Calculated properties

MoTaW4 [C2/m, #12] by PET-MAD-S 1.6 (machine-learned potential) => unit-cell volume 194.2 Å³, number of atoms in the cell 12
zinc tin trioxide [R32, #155] by SevenNet-l3i5 (machine-learned potential) => unit-cell volume (hexagonal axes) 357.5 Å³, number of atoms in the cell 30
B4Be4H21Li [P4/nmm, #129] by DFT (r2SCAN) => unit-cell volume 669.0 Å³, number of formula units Z 2, volume per atom 11.15 Å³
AuRh4Sn3Sr2 [P-4m2, #115] by DFT (r2SCAN) => unit-cell volume (10 atoms) 217.8 Å³
Ag3NaS2 [Fd-3m, #227] by r2SCAN+rVV10 => unit-cell volume 1853 Å³, number of formula units Z 16, volume per atom 19.30 Å³
MgYAgAu [I4/mmm] by DFT (LDA) => unit-cell volume (16 atoms) 311.4 Å³
EuCoC4 [Pbam] by PBE+U => unit-cell volume (24 atoms) 262.6 Å³
PdAuAgCu [P4mm] by DFT (r2SCAN) => unit-cell volume (4 atoms) 61.06 Å³
Ca5Ga [P4/mmm] by DFT (r2SCAN) => unit-cell volume (6 atoms) 218.3 Å³
S2SnTl2 [P2_1/c, #14] by r2SCAN+rVV10 => unit-cell volume 554.4 Å³, number of atoms in the cell 20
Cu2In2MgS5 [C2, #5] by hybrid DFT (HSE06) => unit-cell volume 436.4 Å³, number of formula units Z 2
AuPt3 [Cmmm, #65] by DFT (PBEsol) => unit-cell volume (Z = 2) 123.8 Å³, volume per atom 15.48 Å³